Hg3Zn5S5Se3 (P3m1), +0.5% (0001) biaxial strain; r2SCAN; volume 23 Å³/atom
Pt6HfGe4 (P-6m2); vdW-DF2; volume 19 Å³/atom
Rb2SBr4 (I4/mmm); LDA; volume 34 Å³/atom
Y3Ge2Se (Immm); r2SCAN; volume 25 Å³/atom